formula; space group; case; method; remark; result
Mg6SeTe5; R3; -; DFT-PBEsol; -; "reciprocal of the direction-averaged inverse hole effective mass 0.468 m_0; GH 11.59 GPa; aggregate Young's modulus Y (VRH) 31.52 GPa; C11 54.31 GPa; C12 31.80 GPa"
AgNaIn₂S₄; I-42m, no. 121; -; DFT (r2SCAN); doubtful; reciprocal of the direction-averaged inverse hole effective mass 0.655 m_0
Yb₄P₂O; I4/mmm, no. 139; -; DFT-PBEsol; 4f levels left out; "reciprocal of the direction-averaged inverse hole effective mass 0.448 m_0; GH 54.10 GPa; aggregate Young's modulus Y (VRH) 131.6 GPa; C11 189.2 GPa; C12 17.78 GPa"
KAsHf₂O₆; Amm2, no. 38; -; DFT (r2SCAN); doubtful; reciprocal of the direction-averaged inverse hole effective mass 1.890 m_0
SbCl5; P21/c; at 3 GPa; rVV10; -; reciprocal of the direction-averaged inverse hole effective mass 2.333 m_0
Rb₂InBiBr₆; R3, no. 146; -; SCAN; -; reciprocal of the direction-averaged inverse hole effective mass 0.218 m_0
Rb₂CaSe₂O₈; R-3m, no. 166; -2.25% (0001) biaxial strain; vdW-DF-C09; -; reciprocal of the direction-averaged inverse hole effective mass 4.275 m_0
CdAl4P4Se; R3m; -; BEEF-vdW; -; reciprocal of the direction-averaged inverse hole effective mass 0.513 m_0
BiTe₂; C2/m, no. 12; nanosheet, 2-layer stack; r2SCAN+D3(BJ); -; reciprocal of the direction-averaged inverse hole effective mass 0.192 m_0
AlVO₄; Cmcm, no. 63; -; DFT-PBEsol; -; "reciprocal of the direction-averaged inverse hole effective mass 1.876 m_0; GH 70.25 GPa; aggregate Young's modulus Y (VRH) 174.7 GPa; Poisson's ratio νH in the Hill approximation 0.244; longitudinal wave velocity of the polycrystalline aggregate 7.544 km s⁻¹"
Sr₄NBiO; I4mm, no. 107; -; r2SCAN-L; -; reciprocal of the direction-averaged inverse hole effective mass 0.385 m_0
Y₃Sc₂In₂N₇; I4/mmm, no. 139; -; HSE12s; doubtful; reciprocal of the direction-averaged inverse hole effective mass 0.399 m_0
Y₄In₃GaO₁₂; P-1, no. 2; -; DFT-PBEsol; -; reciprocal of the direction-averaged inverse hole effective mass 1.373 m_0